Compound	Space group	Case	Theory	Remark	Result
ScTi2Ir3	P4/mmm	-	r2SCAN	-	ε2^inter(0.5 eV) 60; ε2^inter(0.75 eV) 27; ε2^inter(1 eV) 18; ε2^inter(1.25 eV) 20; ε2^inter(1.5 eV) 21; ε2^inter(2 eV) 35
amorphous Na2Si2O5	-	Fe on Si's site, mean over sites	HSE06	this method missed its lab check; a learned potential made the glass; HSE06 spreads holes too much in silica	+1 → 0 charge transition level above the valence band top, atoms fixed in the relaxed structure of charge state +1 2.67 eV; vertical trap depth below the conduction band edge for q = +1 → 0 2.55 eV; 0 → -1 charge transition level above the valence band top, atoms fixed in the relaxed structure of charge state 0 3.67 eV; vertical trap depth below the conduction band edge for q = 0 → -1 1.54 eV; -1 → 0 charge transition level above the valence band top, atoms fixed in the relaxed structure of charge state -1 0.37 eV; vertical trap depth below the conduction band edge for q = -1 → 0 4.85 eV